## InBe2N2Cl (P-6m2)
PBE results
volume of the conventional unit cell (6 atoms): 68.14 Å³

## lithium manganese fluoride (LiMnF4) (C2/m)
r2SCAN+rVV10 results
volume of the conventional unit cell: 126.8 Å³
number of atoms in the cell: 12

## Sc-Mg-Ag-Au compound ScMgAg2Au3 (C2)
MACE-MPA-0 (machine-learned potential) results
volume of the conventional unit cell (14 atoms): 266.9 Å³

## hafnium molybdenum silicide (HfMoSi) (P-62m)
MS2 results
volume of the conventional unit cell: 145.8 Å³
number of atoms in the cell: 9

## ruthenium antimonide (RuSb) (Pnma)
r2SCAN results
volume of the conventional unit cell: 148.0 Å³
number of formula units Z: 4

## SrCa4Mg5 (P4/mmm)
r2SCAN results
volume of the conventional unit cell: 324.1 Å³
number of formula units Z: 1

## Sn2GeSiS8 (Pmmm)
SevenNet-0 (machine-learned potential) results
remark: doubtful: it relaxed to a cell whose proportions differ from the given one's by over 8%
volume of the conventional unit cell: 279.9 Å³
number of formula units Z: 1

## magnesium tungsten nitride (Mg3WN4) (C2/m)
PBEsol results
volume of the conventional unit cell (32 atoms): 384.1 Å³
volume per atom: 12.00 Å³